Calculated properties

Within r2SCANh, monoclinic zinc tungstate is found to have a magnetic moment of 0.00 μB per formula unit. Within HSEsol, monoclinic CaBiO2Br (P21/m) is found to have a total spin moment of 0.00 μB per formula unit. monoclinic Hf4CO (P21/c) was studied in r²SCAN, where its total magnetic moment equals 0.00 μB per formula unit. Within r2SCAN+rVV10, orthorhombic Li4Ba3Sb4 (Immm) is found to have a magnetic moment of 0.00 μB per formula unit. Within r2SCAN+rVV10, Hf2ZrMoSe8 (C2/m) (remark: not the ground state; doubtful: two programs disagree under rVV10) is found to have a net magnetic moment of 2.03 μB per formula unit. orthorhombic SrRh (Cmcm) was studied in GGA-PBE, where its total magnetic moment per formula unit equals 0.00 μB. Within r²SCAN, BaCo2Al9 (P6/mmm) is found to have a magnetic moment of 0.00 μB per formula unit. cubic triiron silicide (Fe3Si) (Fm-3m) was studied in r²SCAN, where its total magnetic moment equals 6.12 μB/formula unit. Hf2CS MAX phase (P63/mmc) was studied in r²SCAN, where its magnetic moment per formula unit equals 0.00 μB. Within SCAN, rhombohedral PtIrO2 (R-3m) is found to have a total magnetic moment of 0.00 μB per formula unit. Within r²SCAN, La2Yb2Sb3 (I-4) (remark: the magnetic order is undecided) is found to have a net magnetic moment of 0.00 μB/formula unit. Within r²SCAN, cubic Zr3InN (Pm-3m) is found to have a net magnetic moment of 0.00 μB per formula unit.